First-principles data

formula  symmetry  functional  result
cubic Ga1 Ir7  Fm-3m  PET-OMat-S (machine-learned potential)  E_form -0.07 eV per atom
trigonal Ac1 Mg1 O6 Pu1  P312  r²SCAN shifted to the HSE06 gap  long-wavelength index of refraction 2.13; high-frequency dielectric constant ε∞ 4.55; index of refraction n for 589 nm light 2.24; double refraction at long wavelengths 0.038; birefringence value (Δn) at λ = 589 nm 0.041; Abbe number Vd 12
tetragonal Al1 Ge7 Ti4  I-4m2  r²SCAN+rVV10  E_form -0.48 eV per atom
rock-salt ScSb  Fm-3m  PET-OMAD-S (machine-learned potential)  Voigt–Reuss–Hill shear modulus 36.36 GPa; Hill Young's modulus EH 92.57 GPa; elastic modulus C11 166.9 GPa; elastic modulus C12 18.55 GPa; elastic modulus C44 21.57 GPa; Poisson's ratio (Hill) 0.273
InRu2P  Cmcm  DFT-r2SCAN  mean density of states in a window of roughly ±0.2 eV centred on EF 0.452 states/eV per atom
Ca11Si4O18S  I4/mmm  DFT-r2SCAN  Si 3p orbital occupancy per atom 0.9; Si 3p-band center vs. VBM (occupied states) -4.30 eV; O 2p orbital occupancy per atom 5.3; O 2p-band center vs. VBM (occupied states) -2.56 eV; S 3p orbital occupancy per atom 5.4; S 3p-band center vs. VBM (occupied states) -0.27 eV
WPt12Cu3  P4/mmm  DFT-r2SCAN  density of states at the Fermi energy including spin-orbit interaction 0.76 per eV per atom; cohesive energy including spin-orbit coupling 5.23 eV per atom
orthorhombic Hg1 N1 Ta3  Cmcm  MACE-MPA-0 (machine-learned potential)  volume per atom 15.6 A^3/atom
orthorhombic Ga1 N4 P1 Si1  I212121  DFT-r2SCAN  volume per atom 9.9 A^3/atom
cubic ordered In0.875Al0.125As  F-43m  r²SCAN+rVV10  per-axis rms displacement of In atoms from equilibrium at 0 K 0.042 Å; per-axis rms displacement of Al atoms from equilibrium at 0 K 0.054 Å; per-axis rms displacement of As atoms from equilibrium at 0 K 0.043 Å
monoclinic Ag1 F4 Pd1  C2/m  DFT-r2SCAN  shear modulus G 12.3 GPa; Young's modulus of elasticity 34.7 GPa; Poisson's ratio ν 0.42; mass density 5.45 g cm⁻³; bulk modulus 63.9 GPa; universal elastic anisotropy index 13
tetragonal C1 Pd1 Ru1 Sc2  P4/mmm  DFT-r2SCAN  modulus of the ruthenium nuclear quadrupole coupling e²Qq/h 269 MHz; maximum ruthenium nuclear quadrupole resonance (NQR) frequency 80.7 MHz; principal component of the electric field gradient at the palladium site 9.24 ×10²¹ V/m²; EFG asymmetry (Pd) 0.00; modulus of the palladium nuclear quadrupole coupling e²Qq/h 148 MHz; maximum palladium nuclear quadrupole resonance (NQR) frequency 44.3 MHz